First-principles data

Task: estimate the r²SCAN result for Ac1 N2 O1 Ta1 (#1).
Answer: mean Bader basin volume (Ac) 20.6 Å³, mean Bader basin volume (Ta) 9.6 Å³, mean Bader basin volume (O) 12.5 Å³ and mean Bader basin volume (N) 13.5 Å³

Task: estimate the r²SCAN result for Ir1 Pt3 V12 (#47).
Answer: mean Bader basin volume (V) 10.7 Å³, mean Bader basin volume (Ir) 22.7 Å³ and mean Bader basin volume (Pt) 22.5 Å³